Calculated properties

Pb3Zn4S7 [Cm] was studied in PET-OMAD-S (machine-learned potential), where its unit cell volume equals 681.5 Å³ and its number of atoms in the cell equals 28.
Within r²SCAN, Mg2BeHgZn2Te4S2 [P1] is found to have a unit cell volume of 319.0 Å³ and a number of formula units Z of 1.
Within r²SCAN, Zr3Mn4Si4 [Immm] is found to have a unit cell volume of 342.8 Å³ and a number of atoms in the cell of 22.
Hg2SnSiP4 [I-4] was studied in HSE06, where its unit cell volume equals 370.5 Å³ and its number of formula units Z equals 2.
Within PBE, Mg5Zn2O7 [I4/mmm] is found to have a unit cell volume of 273.6 Å³ and a number of formula units Z of 2.
CoNiSn [P6_3/mmc] was studied in r²SCAN, where its unit cell volume (Z = 2) equals 82.92 Å³ and its volume per atom equals 13.82 Å³.
Hg4SSeTe2 [Amm2] was studied in Stillinger-Weber (force field), where its unit cell volume (16 atoms) equals 479.2 Å³.
Within r²SCAN, Li6Hf2TiN6 [P-31m] is found to have a unit cell volume (15 atoms) of 142.7 Å³.
CaSiN2 [I-42d] was studied in PBEsol, where its unit cell volume equals 190.3 Å³ and its number of formula units Z equals 4.
Ti7MnFe16Si8 [Fm-3m] was studied in r²SCAN, where its unit cell volume equals 1430 Å³ and its number of formula units Z equals 4.
Within r²SCAN, AlNb2Mo2W [Cm] is found to have a unit cell volume (24 atoms) of 390.8 Å³.
Within PBE, HfGeSe [P4/nmm] is found to have a unit cell volume of 114.7 Å³, a number of atoms in the cell of 6 and a volume per atom of 19.11 Å³.
Within r²SCAN+D3(BJ), TiSn4S4Se6 [P3m1] is found to have a unit cell volume (15 atoms) of 362.6 Å³.
Within PBE, Pb2AlF7 [Cc] is found to have a unit cell volume of 629.6 Å³ and a number of atoms in the cell of 40.
Within PET-MAD-S 1.6 (machine-learned potential), Mg2SSe [P-4m2] is found to have a unit cell volume of 97.94 Å³ and a number of formula units Z of 1.
Ba3Au3Zn8 [Immm] was studied in r²SCAN, where its unit cell volume equals 658.3 Å³ and its number of atoms in the cell equals 28.